Task: estimate the r2SCAN result for KSrRhF6 in P312 (+1.5% biaxial strain in the (11-20) plane).
Answer: strain normal to the (11-20) plane -1.817 %